1. Ti3Sn7O20 (space group Cmmm): AMSET (on r²SCAN's bands) mobility of electrons in the cell 15.1 cm²/(V s), mobility of holes in the cell 21.3 cm²/(V s)
2. MgScZn3 (space group P21/m), neutral Sc vacancy, 40-atom cell, from the pure elements: DFT-PBEsol formation energy 2.6 eV
3. alpha-Bi2Se3: OFR2 formation energy -0.4 eV/atom; vs measured: formation enthalpy -139.95 kJ/mol
4. rhombohedral LiNCO (space group R3m): DFT-PBEsol (remark: doubtful) hole mass (harmonic mean over directions) 2.176 m_e
5. cubic La7YAl8O24 (110) surface (space group Pm-3m): DFT-r2SCAN (remark: perhaps lowered by a distortion) surface energy 2.0 J/m2
6. α-VTeO4, at T = 600 K: r²SCAN+U+rVV10 median speed (heat carriers along the worst direction) 1.6 km/s, median lifetime (heat carriers along the worst direction) 3.1 ps
7. triclinic BaAg2SnSeS2Te (space group P1): SevenNet-l3i5+D3(BJ) (machine-learned potential) volume 27 Å³/atom
8. rhombohedral Ca2Pd6Ge (space group R-3m): DFT-r2SCAN reflectance (450 nm) 57 %, reflectance (550 nm) 55 %, reflectance (633 nm) 55 %, reflectance (650 nm) 55 %
9. LaYCoCu (space group Amm2): r²SCAN+SOC spin magnetisation 0.06 T
10. hexagonal Sc6GaSb2 (space group P-62m): DFT-r2SCAN electrons per atom (filled shells, Sb 5s) 1.6, band centre from the Fermi level (filled shells, Sb 5s) -10.24 eV, electrons per atom (filled shells, Sb 5p) 4.1, band centre from the Fermi level (filled shells, Sb 5p) -3.47 eV
11. monoclinic La2AuGe (space group P21/m), neutral Ar_i, 32 atoms per supercell, pure elements as reference: MACE-MPA-0 (machine-learned potential) formation energy -0.3 eV
12. melt-quenched amorphous GeAsSe (atomic ratio Ge:As:Se = 31:14:55): r²SCAN+rVV10 (remark: a learned potential made the glass) density 4.48 g/cm³
13. TbNiGe2 (space group Cmcm): DFT-r2SCAN formation energy -0.8 eV/atom
14. Ti4CuZn3 (space group P4/mmm): DFT-r2SCAN states at the Fermi level per eV per atom of its element (Ti 3d) 0.86, states at the Fermi level per eV per atom of its element (Cu 3d) 0.14, states at the Fermi level per eV per atom of its element (Zn 3d) 0.016
15. amorphous Si80Y15Ti5 oxynitride with 38% N: DFT-r2SCAN (remark: a learned potential made the glass) formation energy -2.276 eV/atom
16. orthorhombic LiLaGe2 (space group Pnma): DFT-r2SCAN mean Bader basin volume (Li) 3.6 Å³, mean Bader basin volume (La) 24.0 Å³, mean Bader basin volume (Ge) 29.5 Å³
17. trigonal K3Ag(SO4)2 (space group P-3m1): DFT-r2SCAN electron mass (in the ab plane) 0.57 m_e, electron mass (along c) 0.81 m_e
18. Cs2PbZrO4 (space group Pmmn): DFT-r2SCAN formation energy -2.2 eV/atom
19. TiV7O12 (space group P1): r²SCAN+U and HSE06 static dielectric constant 26
20. ZrO2 (space group P42/nmc), at 300 K: DFT-r2SCAN lattice thermal conductivity (a) 6.1 W/(m K), lattice thermal conductivity (b) 6.1 W/(m K), lattice thermal conductivity (c) 4.4 W/(m K); vs measured: thermal conductivity 2.3 W/(m K) (TZP ceramic), thermal conductivity 2.5 W/(m K) (tetragonal, ceramic, 293 K, Y2O3-stabilised (Y-TZP))
21. Ag8TiS6 (space group Pmn21): DFT-r2SCAN nearest neighbours (Ti–S) 2.28 Å, nearest neighbours (Ag–S) 2.43 Å
22. orthorhombic Ti4MoSi3 (space group Cmmm), neutral O_i, 32 atoms per supercell, pure elements as reference: r²SCAN+D3(BJ) formation energy -3.6 eV
23. Zn3In2Se6 (space group R3), interstitial H: DD-RSH-CAM transition level above valence band (+1/-1) 1.97 eV, transition level below conduction band (+1/-1) 0.34 eV
24. orthorhombic Ba2GaSbS5 (space group Pnma), at T = 600 K: r²SCAN+rVV10 frequency below which heat is carried in 100 nm grains (50%) 33 cm-1, frequency below which heat is carried in 100 nm grains (90%) 77 cm-1